Computed values

* C4 Nb1 Ti4 in I4/m, No. 87: DFT-LDA atomic volume 11.0 Å^3/atom
* Al3 Ga2 N3 P2 in R3m, No. 160: GGA-PBEsol atomic volume 14.3 Å^3/atom
* Ag2Te3 in R-3m: r2SCAN+D3(BJ) atomic volume 25.3 Å^3/atom
* Ga1 Ir1 Zr1 in P-62m, No. 189: r²SCAN atomic volume 17.2 Å^3/atom